hybrid DFT (HSE06) run on tetragonal ZrWMo2Si8 in P4/mmm, #123 finished: volume of the conventional unit cell = 167.9 Å³, number of atoms in the cell = 12, volume per atom = 13.99 Å³
rMS-RPBEl run on tetragonal Nb3Pd2 in I4/mmm, #139 finished: unit cell volume (10 atoms) = 164.0 Å³, volume per atom = 16.40 Å³